Within r²SCAN+rVV10 shifted to the HSE06 gap, C7H5MnNO5 in P21/c is found to have a direct absorption onset at α = 1 μm⁻¹ of 3.31 eV, a computed excess of the optical onset over the energy gap of 0.00 eV, a direct absorption onset at α = 10 μm⁻¹ of 5.00 eV, a linear absorption coefficient (direct transitions, 589 nm) of 0.00 per μm and an ideal solar cell efficiency η (thickness L = 0.5 μm, direct absorption) of 2.2 %.
TeSe2 in C2 (+0.8% uniaxial strain along [010]) was studied in LDA (VWN), where its computed minimum direct band gap equals 1.009 eV.
Within BEEF-vdW, orthorhombic Ge1 O8 Zr3 in Pmmm, no. 47 is found to have a hole effective mass mh* harmonically averaged over directions of 2.251 mₑ, a GH of 90.97 GPa, a VRH Young's modulus of 234.8 GPa, a νH of 0.290 and an isotropic aggregate VP of 7.639 km/s.
Within r²SCAN + spin-orbit coupling, rhombohedral Ag3 N1 O3 Se1 in R3c, no. 161 (remark: The undoped crystal's own electrons and holes change the coefficient by 10 μV/K or more up to 10¹⁹ per cm³ at 900 K, and the second set's often at heavier doping and lower temperature too. Those values, of which some even have their sign reversed, hang on the gap, and on giving electrons and holes the same relaxation time. r2SCAN usually makes a gap too narrow. HSE06 gives these bands a gap of 1.84 eV) is found to have a Seebeck coefficient α at 600 K without doping of -573 uV/K and a Seebeck coefficient α at 900 K without doping of -417 uV/K.
Within r²SCAN+U, triclinic Ni1 O18 V11 in P1, no. 1 is found to have a magnetic polarization J of 0.73 T and a Fermi-level spin polarization of 100 %.
Within r2SCAN, the 121Sb Mössbauer parameters of trigonal Ag5 Mg1 O6 Sb1 in P-31c, no. 163 is found to have a chemical isomer shift of antimony with respect to InSb of 7.19 mm/s, a nuclear quadrupole coupling constant of antimony of -0.20 mm/s, an EFG Vzz (Sb) of 0.45 ×10²¹ V/m² and a ηQ(Sb) of 0.00.
Sc2CuAl3 in Cm was studied in PBEsol, where its volume equals 17.3 Å³ per atom.
Within r²SCAN with HSE06 band edges, a native Cd interstitial in monoclinic ordered Hg0.5Cd0.5O in C2/m, no. 12 (remark: further charges may be stable; The perfect crystal gains by a distortion that a defect or a carrier set off in the larger supercell, so it is probably unstable at 0 K, and these numbers are for the undistorted form) is found to have a no. of unpaired e⁻ (charge +2) of 0.00, a no. of unpaired e⁻ (charge +1) of 1 and a no. of unpaired e⁻ (charge 0) of 0.00.
F-43m BeTe(110) on Pnma Sb2Se3(100) was studied in r²SCAN+rVV10 with HSE06 band edges, where its valence-band edge of the film above that of the substrate equals 0.757 eV and its conduction-band edge of the film above that of the substrate equals 1.80 eV.
orthorhombic C14H8ClNO2 in P212121, no. 19 was studied in HSE06+D3(BJ) (remark: doubtful: the cell isn't fully relaxed), where its computed bandgap equals 2.84 eV.
Within r2SCAN, cubic Co4 Hf1 Sn1 in F-43m, no. 216 is found to have a reflectance at 450 nm of 53 %, a reflectance at 550 nm of 60 %, a reflectance at 633 nm of 62 % and a reflectance at 650 nm of 62 %.
Within HSE06, Zr replacing Al in amorphous Al25Hf12.5O62.5 (mean across sites) (remark: this method failed its lab check; a learned potential made the glass) is found to have an effective U for charge state 0 of 0.13 eV.
Within r2SCAN, monoclinic Cu2 Pd1 Sr2 in C2/c, no. 15 is found to have a volume-normalised absorption cross-section of a small spherical particle in water over 400–700 nm of 26 μm²/μm³ and a volume-normalised absorption cross-section of a small spherical particle in water over 700–1350 nm of 8.1 μm²/μm³.
Within r²SCAN+rVV10, monoclinic B2 Cs4 S5 in Cm, no. 8 is found to have an E_form of -1.13 eV atom⁻¹.
Within r²SCAN + spin-orbit coupling, orthorhombic cobalt phosphoselenide in Pbca, no. 61 (remark: The undoped crystal's own electrons and holes change the coefficient by 10 μV/K or more up to 10¹⁹ per cm³ at 900 K, and the second set's often at heavier doping and lower temperature too. Those values hang on the gap, and on giving electrons and holes the same relaxation time. r2SCAN usually makes a gap too narrow) is found to have a Seebeck coefficient Sa of the undoped material at 600 K of 66 uV/K, a Seebeck tensor component Sbb at 600 K without doping of 266 uV/K, a Seebeck tensor component Sbb at 900 K without doping of 168 uV/K and a Sc (undoped, 900 K) of -169 uV/K.
orthorhombic Ca2 Mg1 Se3 in Immm, no. 71 was studied in PBEsol, where its lowest zone-center optical phonon frequency (negative if imaginary) equals 92.20 cm⁻¹.